Computed values

Crystal  Symmetry  Functional  Result
Pt2MoO4  R-3m, No. 166  DFT (r2SCAN)  unit-cell volume (hexagonal axes) 551.5 Å³; number of formula units Z 6
La2AsTe  P4/mmm, No. 123  r2SCAN+D3(BJ)  unit-cell volume 125.8 Å³; number of formula units Z 1
ZrSiCSn  P3m1, No. 156  DFT-PBEsol  unit-cell volume (4 atoms) 74.64 Å³; volume per atom 18.66 Å³
PbAu2Cl4  P-1, No. 2  hybrid DFT (HSE06)  unit-cell volume (7 atoms) 216.3 Å³
Cs2Fe(SO4)F2  P-1, No. 2  r2SCAN+U  unit-cell volume (20 atoms) 409.8 Å³
Sc4ZnGa3  R-3m, No. 166  DFT (r2SCAN)  unit-cell volume (hexagonal axes, 24 atoms) 445.9 Å³
Y3Sb5O12  P4mm, No. 99  DFT (r2SCAN)  unit-cell volume 301.4 Å³; number of atoms in the cell 20
SrGaBS4  P4/nbm  DFT (r2SCAN)  unit-cell volume (Z = 2) 317.7 Å³; volume per atom 22.69 Å³
Rb2Al2O(BO3)2  P312, No. 149  DFT (r2SCAN)  unit-cell volume (Z = 4) 767.5 Å³
SrEuZr2O6  Pmn21, No. 31  DFT (r2SCAN)  unit-cell volume 276.0 Å³; number of atoms in the cell 20
SrAu3Sn2  C2/m, No. 12  PET-MAD-S 1.6 (machine-learned potential)  unit-cell volume 558.9 Å³; number of atoms in the cell 24
AgHgAsTe3  Cc, No. 9  r2SCAN+D3(BJ)  unit-cell volume 705.7 Å³; number of formula units Z 4; volume per atom 29.40 Å³